First-principles data

formula & space group & theory & result \\
\hline
HfZrS2Se2 & Cm & r2SCAN+rVV10 & unit cell volume (12 atoms) 288.1 Å³; volume per atom 24.01 Å³ \\
C14F8S2 & P21/c & rVV10 & cell volume (48 atoms) 614.9 Å³ \\
Co$_{3}$Cu$_{4}$Ni & Pm, no. 6 & PBEsol & unit cell volume (Z = 1) 86.86 Å³ \\
Hf2Zr2NbN5 & R-3m & HISS & cell volume V (hexagonal axes) 342.7 Å³; number of formula units Z 3; volume per atom 11.42 Å³ \\